compound; space group; system; theory; harmonic heat capacity at 298 K by r2SCAN [J/(mol K)]; experiment
Al2B2Co3; Cmmm, orthorhombic; -; r²SCAN, harmonic, at constant volume; 136.5; -
Ba2Mg3F10; C2/m; -; r²SCAN, harmonic, at constant volume; 318; -
SrHfN2; P4/nmm; -; r²SCAN, harmonic, at constant volume; 80.8; -
NiO6PrSb; P312, trigonal; element: Ni; r²SCAN, harmonic, at constant volume; 163.8; -
OSc3Zn; Pm-3m, cubic; -; r²SCAN, harmonic, at constant volume; 109.0; -
Pd2S12Sn; P1, triclinic; -; r²SCAN+rVV10, harmonic, at constant volume; 328; -
CaAg2Al3; P6/mmm; -; r²SCAN, harmonic, at constant volume; 139.2; -
Al2CaO4; P2_1, monoclinic; -; r²SCAN, harmonic, at constant volume; 119.7; Al2CaO4 (P21/c): heat capacity 120.8 J/(mol K) (298.15 K)